{"compound": "Ba₂O₈OsU", "space_group": "P-1, no. 2", "method": "r2SCAN meta-GGA", "Vzz(Ba) [×10²¹ V/m²]": -10.6, "quadrupole asymmetry parameter for barium": 0.15, "magnitude of e²qQ/h at the Ba site [MHz]": 60.7, "highest nuclear quadrupole resonance frequency of barium [MHz]": 30.5}
{"compound": "La2HfO5", "space_group": "Cmcm", "system": "at 600 K", "method": "r2SCAN meta-GGA", "median mean free path of heat carriers [nm]": 13, "median speed of heat-carrying phonons [km s⁻¹]": 2.5, "median heat-carrier lifetime [ps]": 4.0}
{"compound": "CGe₃Pb₄", "space_group": "P-4m2, no. 115", "method": "HSE06 hybrid DFT", "bulk elastic modulus [GPa]": 50}
{"compound": "V2FeB2", "space_group": "Immm", "method": "r2SCAN meta-GGA", "C44 [GPa]": 164, "C55 [GPa]": 232, "C66 [GPa]": 245}
{"compound": "SiTe₄Zn₂", "space_group": "I-42m, no. 121", "method": "r2SCAN meta-GGA", "bulk elastic modulus [GPa]": 34}
{"compound": "AgRhSr₅", "space_group": "P2₁/m, no. 11", "method": "r2SCAN meta-GGA", "mean Sr Bader volume [Å³]": 33.2, "mean Rh Bader volume [Å³]": 52.9, "mean Ag Bader volume [Å³]": 57.6}
{"compound": "Na2CeBr6", "space_group": "R-3", "method": "r2SCAN + SOC", "r²SCAN bandgap including SOC [eV]": 1.38}
{"compound": "Fe₂HLi₃O₁₄P₄", "space_group": "P-1, no. 2", "method": "r2SCAN+U", "number of electrons in occupied 2p states per O atom": 5.1, "band center ε_2p − E_VBM of occupied O states [eV]": -4.35}
{"compound": "Ag₂Br₆KMn", "space_group": "P1, no. 1", "method": "r2SCAN+U+rVV10", "cell volume per atom [Å3/atom]": 31.0}
{"compound": "La2CuAuAl6", "space_group": "P4mm", "method": "r2SCAN meta-GGA", "perceptual lightness L*": 81, "a* coordinate in CIELAB color space": 0.00, "color parameter b*": 2, "CIELAB chroma C*": 2}
{"compound": "BaO₃V", "space_group": "P1, no. 1", "method": "r2SCAN+U", "largest sphere-integrated spin magnetic moment [Bohr magnetons]": 1.40}
{"compound": "Sc₆SnTe₅", "space_group": "C2/m, no. 12", "method": "r2SCAN+rVV10", "number of electrons in occupied 3d states per Sc atom": 1.9, "band center ε_3d − EF of occupied Sc states [eV]": -2.76, "number of electrons in occupied 5s states per Sn atom": 1.4, "band center ε_5s − EF of occupied Sn states [eV]": -8.04, "number of electrons in occupied 5p states per Sn atom": 3.4, "band center ε_5p − EF of occupied Sn states [eV]": -2.35}
{"compound": "Sc₅Ge₃(0001) on top of Bi₂Se₃(0001)", "method": "r2SCAN+rVV10", "shortest distance across the interface [Å]": 2.59, "interface dipole barrier [eV]": -2.69}
{"compound": "HfMnSi", "space_group": "P4/nmm, no. 129", "method": "r2SCAN meta-GGA", "net magnetization [μ_B/atom]": 0.00}
{"compound": "hexagonal boron nitride", "system": "lithium incorporated on the boron sublattice, growth conditions giving the lowest defect formation energy", "method": "r2SCAN+rVV10 with HSE06 band edges", "defect formation energy at the valence band maximum (q = 0) [eV]": 5.42, "defect formation energy at the valence band maximum (q = -1) [eV]": 8.04, "defect formation energy at the valence band maximum (q = -2) [eV]": 11.70}
{"compound": "HgS₂Zn", "space_group": "Pmn2₁, no. 31", "system": "vacant sulfur site, 2a site at (0, 0.11, 0.61)", "method": "r2SCAN with HSE06 band edges", "(0/2+) defect level above the top of the valence band [eV]": 0.48, "(0/2+) defect level below the bottom of the conduction band [eV]": 1.02}
{"compound": "B₂CoIrY", "space_group": "I-4m2, no. 119", "method": "r2SCAN meta-GGA", "ΔHf [eV/atom]": -0.65}
{"compound": "SrCaAs2", "space_group": "P-62m", "system": "holes", "method": "HSE06 + SOC", "maximum PF/τ at 300 K [×10¹⁰ W/(m K² s)]": 3.5, "maximum PF/τ at 600 K [×10¹⁰ W/(m K² s)]": 12, "maximum PF/τ at 900 K [×10¹⁰ W/(m K² s)]": 23}
{"compound": "HInS2", "space_group": "R3m", "method": "MACE-MPA-0 (machine-learned potential)", "softest optical mode frequency at q = 0 (negative if unstable) [cm⁻¹]": 141.7}
{"compound": "C2H8NNaO6P2", "space_group": "P-1", "system": "electrons", "method": "r2SCAN + SOC", "maximum PF/τ at 300 K [×10¹⁰ W/(m K² s)]": 3.7, "maximum PF/τ at 600 K [×10¹⁰ W/(m K² s)]": 11, "maximum PF/τ at 900 K [×10¹⁰ W/(m K² s)]": 18}
{"compound": "AgGa₂Sr₂", "space_group": "C2/m, no. 12", "method": "r2SCAN meta-GGA", "volume-normalized absorption cross section of a small nanosphere in water (400–700 nm) [μm²/μm³]": 29, "volume-normalized absorption cross section of a small nanosphere in water (700–1350 nm) [μm²/μm³]": 6.6}
{"compound": "Na2Ce2US6", "space_group": "C2/m", "method": "r2SCAN+rVV10 shifted to the HSE06 gap", "static index of refraction (electronic only)": 2.16, "optical dielectric constant": 4.64, "real part of the complex refractive index at 589 nm": 2.25, "static electronic birefringence": 0.198, "double refraction for 589 nm light": 0.242, "absorption threshold for vertical transitions at α = 1 μm⁻¹ [eV]": 2.75}
{"compound": "CaTe(100)/Y₂Ti₂O₇(100) interface", "method": "r2SCAN+rVV10 with HSE06 band edges", "valence band step from the substrate to the film [eV]": 1.92, "conduction band step from the substrate to the film [eV]": -0.561}
{"compound": "P63/mmc Zn(0001) on Pnma Sr3GeO(010)", "method": "r2SCAN+rVV10", "shortest distance across the interface [Å]": 1.98, "interface dipole barrier [eV]": 1.70}
{"compound": "ClNdTe", "space_group": "P4/nmm, no. 129", "method": "r2SCAN+rVV10", "bulk elastic modulus [GPa]": 67}
{"compound": "Pd₂V", "space_group": "Immm, no. 71", "method": "r2SCAN meta-GGA", "net magnetization [μ_B/atom]": 0.00}
{"compound": "glassy (SiO₂)₀.₆₅(B₂O₃)₀.₀₅(Na₂O)₀.₁₇₆(CaO)₀.₀₇₅(MgO)₀.₀₄₉", "method": "r2SCAN+rVV10", "remark": "a learned potential made the glass", "isochoric specific heat capacity from harmonic phonons at 500 K [J g⁻¹ K⁻¹]": 1.01, "isochoric specific heat capacity from harmonic phonons at 600 K [J g⁻¹ K⁻¹]": 1.07}
{"compound": "AlPt₂Ta", "space_group": "P4/mmm, no. 123", "method": "PET-OMat-S (machine-learned potential)", "ΔHf [eV/atom]": -0.81}
{"compound": "rhombohedral Se", "space_group": "R-3", "method": "HSE06+D3", "softest optical mode frequency at q = 0 (negative if unstable) [cm⁻¹]": 60.12}
{"compound": "BaNiFeF7", "space_group": "Cc", "method": "r2SCAN+U", "linear pressure coefficient of Eg [meV/GPa]": -27.8, "calculated volumetric deformation potential of the energy gap [eV]": 1.81, "calculated V(∂Eg^dir/∂V) [eV]": 1.81, "normalized volume derivative of the magnetic moment, (V/M)(dM/dV)": 0.02, "bulk modulus B [GPa]": 65.3}
{"compound": "glassy Ge₃₀S₂₄Se₂₀Te₂₆", "method": "r2SCAN+rVV10", "remark": "a learned potential made the glass; its conductivities tend to be high", "Cahill-Watson-Pohl minimum thermal conductivity at T = 300 K [W/m-K]": 0.28, "high-temperature amorphous limit of thermal conductivity (Cahill–Pohl) [W/m-K]": 0.28, "longitudinal acoustic velocity [km s⁻¹]": 2.36, "transverse sound velocity [km s⁻¹]": 1.32}
{"compound": "Mn₄P₂Zr", "space_group": "P4₂/mnm, no. 136", "method": "r2SCAN + SOC", "m_orb(Zr) for M ∥ c [Bohr magnetons]": -0.001, "local orbital moment on Zr for spin quantisation along the a axis [Bohr magnetons]": -0.002}